Simulation summary

1. ferric oxyhydroxide (FeO(OH)) [Cm, no. 8]: r2SCAN+U+rVV10, by a search for non-collinear orders net magnetisation with non-collinear spins allowed 0.00 μB per formula unit